We ran r²SCAN on a self-trapped electron polaron in DyPdBi (F$\bar{4}$3m, #216) (remark: no self-trapped carrier was found) and found that its self-trapping energy E$_{ST}$ is 0.00 eV.